Simulation summary

At the r2SCAN level, AgCuO2 in Pmmm, no. 47 shows a cell volume V (Z = 1) of 51.10 Å³.
According to GFN1-xTB (tight binding), YInGa4N6 in Cm, no. 8 has a cell volume V (24 atoms) of 303.3 Å³.
According to SevenNet-l3i5+D3(BJ) (machine-learned potential), RhSbSe in P213, no. 198 has a cell volume V of 236.7 Å³ and a number of formula units Z of 4.
According to r2SCAN+rVV10, K2ZnPb in Cmcm, no. 63 has a cell volume V of 565.6 Å³, a number of formula units Z of 4 and a volume per atom of 35.35 Å³.
According to r2SCAN, PrFe4B4 in P42/n, no. 86 has a cell volume V of 197.3 Å³ and a number of atoms in the cell of 18.
According to LDA, MgZnO2 in P4/nmm, no. 129 has a cell volume V (8 atoms) of 74.02 Å³.
At the r2SCAN+rVV10 level, HgIn2TeS3 in P1, no. 1 shows a cell volume V of 196.1 Å³ and a number of formula units Z of 1.
According to r2SCAN, Ra3Ga3NbSi2O14 in P1, no. 1 has a cell volume V (23 atoms) of 339.5 Å³.
At the r2SCAN level, pseudowollastonite-type strontium germanate shows a cell volume V (60 atoms) of 958.8 Å³.
At the r2SCAN level, Y2PdCu3Ga4 in P-4m2, no. 115 shows a cell volume V of 171.3 Å³ and a number of atoms in the cell of 10.
At the r2SCAN level, Ba8AgAu5 in I-4, no. 82 shows a cell volume V of 1042 Å³, a number of formula units Z of 2 and a volume per atom of 37.21 Å³.
According to r2SCAN, DyCoSi in Pnma has a cell volume V (Z = 4) of 198.0 Å³.
At the r2SCAN+U level, Ac2CoMnO6 in P-1, no. 2 shows a cell volume V (10 atoms) of 123.0 Å³.
At the r2SCAN level, Mg2HgZn2Te5 in I-4m2 shows a cell volume V of 638.4 Å³, a number of formula units Z of 2 and a volume per atom of 31.92 Å³.
According to BLYP, Mg3Zn2S3Se2 in Cm, no. 8 has a cell volume V (20 atoms) of 495.3 Å³ and a volume per atom of 24.76 Å³.
At the OFR2 level, niobium carbide (NbC) in P-6m2, no. 187 shows a cell volume V of 23.02 Å³ and a number of atoms in the cell of 2.
At the r2SCAN level, K3CuO in Pm-3m, no. 221 shows a cell volume V of 145.9 Å³ and a number of atoms in the cell of 5.
According to PBEsol, Mg3La3Au2In in P-62m has a cell volume V (Z = 1) of 226.5 Å³.
At the rVV10 level, BiGa3S2Te4 in R3m, no. 160 shows a cell volume V (hexagonal axes) of 816.8 Å³ and a number of atoms in the cell of 30.
According to r2SCAN+rVV10, TlGa3I8 in C2/m, no. 12 has a cell volume V of 1024 Å³ and a number of atoms in the cell of 24.
At the r2SCAN level, Ba3ScRhBi4 in C2/m, no. 12 shows a cell volume V of 2472 Å³ and a number of formula units Z of 8.
At the TM level, Co2ZnGe2 in P-3m1, no. 164 shows a cell volume V of 65.24 Å³ and a number of formula units Z of 1.
At the PBE level, ReCoP in Pnma, no. 62 shows a cell volume V (12 atoms) of 143.2 Å³.
At the r2SCAN+rVV10 level, Ca15Mg6Sb4As2S12 in P3, no. 143 shows a cell volume V of 982.8 Å³, a number of atoms in the cell of 39 and a volume per atom of 25.20 Å³.